Simulation summary

* ZnGa₂Te₄ (zinc gallium telluride) (I4̄2m): r²SCAN+rVV10 mean Bader basin volume (Zn) 17.0 Å³, mean Bader basin volume (Ga) 18.1 Å³, mean Bader basin volume (Te) 39.1 Å³
* As6 Cd2 La3 (C2/m): r2SCAN mean Bader basin volume (La) 21.9 Å³, mean Bader basin volume (Cd) 21.3 Å³, mean Bader basin volume (As) 27.5 Å³